Calculated properties

[DFT (LDA)] Al4IrCoTi4 in P-1, triclinic: net magnetization = 0.00 μB per atom
[r2SCAN+rVV10 with HSE06 band edges] α-CdP2(010) with an α-ThSiO4(110) overlayer: valence band lineup (ThSiO4 measured from CdP2) = -3.91 eV, conduction band lineup (ThSiO4 measured from CdP2) = 0.776 eV